DFT results

With r2SCAN+rVV10, we obtain for Sr4Bi3 (I-43d) a cell volume V (Z = 4) of 1032 Å³ and a volume per atom of 36.84 Å³.
Calculations on columbite-type tin(IV) oxide with DFT-PBEsol yield a cell volume V (Z = 4) of 143.6 Å³ and a volume per atom of 11.97 Å³.
With rev-vdW-DF2, we obtain for Ge3Te4 (R-3m) a cell volume V (hexagonal axes, 21 atoms) of 581.4 Å³.
Calculations on Ti6Ga2C (P-3m1) with DFT-r2SCAN yield a cell volume V of 135.5 Å³ and a number of atoms in the cell of 9.